Mg4Rh5In in P4/mmm, tetragonal was studied in r2SCAN, where its hyperbolic spectral bandwidth Δ(ħω) equals 0.00 eV and its mean imaginary dielectric constant ε₂ due to interband transitions at wavelengths of 800 to 2500 nm equals 19.
CuIn8 in I4/mmm, tetragonal was studied in r2SCAN, where its hyperbolic spectral bandwidth Δ(ħω) equals 0.00 eV and its mean imaginary dielectric constant ε₂ due to interband transitions at wavelengths of 800 to 2500 nm equals 76.
Mg8PdZn2 in C2/m, monoclinic was studied in r2SCAN, where its hyperbolic spectral bandwidth Δ(ħω) equals 0.00 eV and its mean imaginary dielectric constant ε₂ due to interband transitions at wavelengths of 800 to 2500 nm equals 50.
Sc4Al3 in P6/mmm, hexagonal was studied in r2SCAN, where its hyperbolic spectral bandwidth Δ(ħω) equals 0.00 eV and its mean imaginary dielectric constant ε₂ due to interband transitions at wavelengths of 800 to 2500 nm equals 29.
Within r2SCAN, Ti2Ni9Ga in P4/mmm, tetragonal is found to have a hyperbolic spectral bandwidth Δ(ħω) of 0.00 eV and a mean imaginary dielectric constant ε₂ due to interband transitions at wavelengths of 800 to 2500 nm of 46.
Sr2Pd3ZnAl4 in P-4m2, tetragonal was studied in r2SCAN, where its hyperbolic spectral bandwidth Δ(ħω) equals 0.00 eV and its mean imaginary dielectric constant ε₂ due to interband transitions at wavelengths of 800 to 2500 nm equals 41.
La3Ir4Ga2 in C2/m, monoclinic was studied in r2SCAN, where its hyperbolic spectral bandwidth Δ(ħω) equals 0.00 eV and its mean imaginary dielectric constant ε₂ due to interband transitions at wavelengths of 800 to 2500 nm equals 35.
Within r2SCAN, Sr4Ag2Au5 in P2/m is found to have a hyperbolic spectral bandwidth Δ(ħω) of 0.00 eV and a mean imaginary dielectric constant ε₂ due to interband transitions at wavelengths of 800 to 2500 nm of 21.
Within r2SCAN+rVV10, Y4Te7 in P-42m is found to have a hyperbolic spectral bandwidth Δ(ħω) of 1.00 eV and a mean imaginary dielectric constant ε₂ due to interband transitions at wavelengths of 800 to 2500 nm of 1.9.
Within r2SCAN, ScZr2In in P4/mmm, tetragonal is found to have a hyperbolic spectral bandwidth Δ(ħω) of 0.00 eV and a mean imaginary dielectric constant ε₂ due to interband transitions at wavelengths of 800 to 2500 nm of 45.
Cu6AlSi in Pmm2, orthorhombic was studied in r2SCAN, where its hyperbolic spectral bandwidth Δ(ħω) equals 0.00 eV and its mean imaginary dielectric constant ε₂ due to interband transitions at wavelengths of 800 to 2500 nm equals 32.
SrIr2SiAs in I4mm was studied in r2SCAN, where its hyperbolic spectral bandwidth Δ(ħω) equals 0.00 eV and its mean imaginary dielectric constant ε₂ due to interband transitions at wavelengths of 800 to 2500 nm equals 22.
Within r2SCAN, Y3Mg3Ir2Cu in P-62m is found to have a hyperbolic spectral bandwidth Δ(ħω) of 0.00 eV and a mean imaginary dielectric constant ε₂ due to interband transitions at wavelengths of 800 to 2500 nm of 44.
Ac2SI2 in R-3m, rhombohedral was studied in r2SCAN+rVV10, where its hyperbolic spectral bandwidth Δ(ħω) equals 1.00 eV and its mean imaginary dielectric constant ε₂ due to interband transitions at wavelengths of 800 to 2500 nm equals 17.
Within r2SCAN, VRhH in P4/mmm is found to have a hyperbolic spectral bandwidth Δ(ħω) of 0.00 eV and a mean imaginary dielectric constant ε₂ due to interband transitions at wavelengths of 800 to 2500 nm of 34.
Within r2SCAN, Tb4Ni13C4 in Cmmm, orthorhombic is found to have a hyperbolic spectral bandwidth Δ(ħω) of 0.00 eV and a mean imaginary dielectric constant ε₂ due to interband transitions at wavelengths of 800 to 2500 nm of 38.
AgMgTe2 in Amm2, orthorhombic was studied in r2SCAN+rVV10, where its hyperbolic spectral bandwidth Δ(ħω) equals 0.50 eV and its mean imaginary dielectric constant ε₂ due to interband transitions at wavelengths of 800 to 2500 nm equals 11.
Within r2SCAN, CaPt2O4 in P42/mmc is found to have a hyperbolic spectral bandwidth Δ(ħω) of 0.43 eV and a mean imaginary dielectric constant ε₂ due to interband transitions at wavelengths of 800 to 2500 nm of 20.
Sc3Ir4Ga in Pmmm was studied in r2SCAN, where its hyperbolic spectral bandwidth Δ(ħω) equals 0.00 eV and its mean imaginary dielectric constant ε₂ due to interband transitions at wavelengths of 800 to 2500 nm equals 57.
Within r2SCAN, Ca2Pt2Zn15 in R-3m, rhombohedral is found to have a hyperbolic spectral bandwidth Δ(ħω) of 0.00 eV and a mean imaginary dielectric constant ε₂ due to interband transitions at wavelengths of 800 to 2500 nm of 75.